DFT results

wurtzite-stannite MgCu2SiSe4
functional: r2SCAN
remark: signs depend on the cell's orientation
Pockels coefficient (r33): -1.46 pm/V
Pockels coefficient (r23): 0.82 pm/V
Pockels coefficient (r42): 0.59 pm/V
Pockels coefficient (r13): -0.14 pm/V
Pockels coefficient (r51): 0.11 pm/V

WMo2Se6 (space group P3m1)
functional: r²SCAN and r²SCAN+rVV10
remark: signs depend on the cell's orientation
Pockels coefficient (r33): 0.14 pm/V
Pockels coefficient (r22): 0.13 pm/V
Pockels coefficient (r51): -0.03 pm/V
Pockels coefficient (r13): -0.02 pm/V